tetragonal MgAg2HfTe4 (magnesium silver hafnium telluride) [I-42m] by DFT (PBEsol) → elastic modulus C33 50.64 GPa, elastic modulus C44 9.65 GPa, highest Γ-point phonon frequency of the simulation cell 223.4 1/cm, Poisson's ratio (Voigt–Reuss–Hill average) 0.410, isotropic aggregate VP 3.051 km s⁻¹, polycrystalline shear wave velocity 1.194 km s⁻¹